First-principles data

formula & symmetry & theory & result \\
\hline
orthorhombic CsLuNiO$_3$ & Cmcm, #63 & r2SCAN+U & volume of the conventional unit cell (Z = 4) 419.3 Å³ \\
tetragonal PtNiRu$_2$ & P4mm, #99 & DFT (PBEsol) & volume of the conventional unit cell (Z = 1) 52.30 Å³; volume per atom 13.08 Å³ \\
CaRh3InGe & P-6m2 & r2SCAN+D3(BJ)-ATM+SOC & volume of the conventional unit cell 110.1 Å³; number of formula units Z 1 \\
tetragonal NaGa$_4$ & I4/mmm, #139 & PET-OMAD-S (machine-learned potential) & volume of the conventional unit cell 195.6 Å³; number of atoms in the cell 10 \\
tetragonal LaAuZn$_2$Ge & I4mm, #107 & DFT (r2SCAN) & volume of the conventional unit cell (Z = 2) 201.7 Å³ \\
monoclinic In$_8$Al$_4$SbAs$_{11}$ & Cm, #8 & r2SCAN+rVV10 & volume of the conventional unit cell 1278 Å³; number of formula units Z 2; volume per atom 26.63 Å³ \\
Sc2ZrSb2Te & P63/mmc & DFT (r2SCAN) & volume of the conventional unit cell (Z = 2) 303.8 Å³ \\
rhombohedral BC$_6$ & R-3m, #166 & DFT (r2SCAN) & volume of the conventional unit cell (hexagonal axes) 248.2 Å³; number of formula units Z 6 \\
trigonal SnGe$_2$ & P3m1, #156 & PET-OMAD-S (machine-learned potential) & volume of the conventional unit cell (Z = 4) 319.7 Å³ \\
chalcopyrite-type CuPN$_2$ & - & TM & volume of the conventional unit cell (Z = 4) 152.7 Å³ \\
monoclinic ThClF$_3$ & C2/m, #12 & r2SCAN+rVV10 & volume of the conventional unit cell (Z = 4) 314.2 Å³; volume per atom 15.71 Å³ \\
Ca4Cd & P-1 & hybrid DFT (HSE06) & volume of the conventional unit cell 190.0 Å³; number of formula units Z 1 \\